compound & space group & case & method & remark & surface energy σ [J m⁻²] \\
\hline
3C-GeC & - & (211) facet & DFT (r2SCAN) & may be polar & 2.61 \\
orthorhombic Mn$_{2}$B & - & (131) facet & DFT (r2SCAN) & - & 2.73 \\
Cs2PtF4Cl2 & I4/mmm & (100) surface, 13.9 Å film & DFT (LDA) & doubtful: it includes the strain energy of another functional's geometry & 0.19 \\
Ce2CoSi2 & C2/m & (20-1) surface & DFT (r2SCAN) & - & 0.91 \\
Chevrel-phase Mo$_{3}$S$_{4}$ & - & (21$\bar{3}$1) facet & DFT (r2SCAN) & - & 0.54 \\
HfTiAsP & P$\bar{3}$m1 & (11$\bar{2}$0) facet, 3.6 Å thick film & hybrid DFT (HSE06) & doubtful: it includes the strain energy of another functional's geometry & 1.27 \\
BaCuSF & P4/nmm & (102) surface, ending in CuF over Ba & DFT (r2SCAN) & - & 0.47 \\
AlB2-type MgB$_{2}$ & - & (11$\bar{2}$2) facet & DFT (r2SCAN) & - & 1.99 \\
V$_{5}$Si$_{3}$N & P6$_{3}$/mcm & (10$\bar{1}$2) facet & DFT (r2SCAN) & - & 2.42 \\
Ni$_{3}$Sn$_{4}$ & C2/m & (10$\bar{1}$) facet, treated as non-magnetic & DFT (r2SCAN) & - & 1.02 \\
Cd$_{5}$Se$_{3}$Te$_{2}$ & I$\bar{4}$m2 & (100) facet, 6.6 Å thick film & hybrid DFT (HSE06) & - & 0.29 \\
Zn$_{2}$VO$_{4}$ & Imma & (001) facet & DFT (r2SCAN) & - & 0.70 \\
V$_{2}$Al$_{3}$ & P4$_{1}$32 & (001) facet, 10.0 Å thick film & hybrid DFT (HSE06) & doubtful: it includes the strain energy of another functional's geometry & 1.78 \\
Ca$_{6}$NiSb$_{2}$ & P$\bar{6}$2m & (10$\bar{1}$0) facet, 21.4 Å thick film & DFT (LDA) & doubtful: it includes the strain energy of another functional's geometry & 0.64 \\
Rb$_{2}$InAlSn$_{4}$ & P2$_{1}$ & (100) facet & DFT (r2SCAN) & - & 0.35 \\
Y$_{2}$Zr$_{2}$O$_{7}$ & P$\bar{1}$ & (210) facet & DFT (r2SCAN) & - & 1.12 \\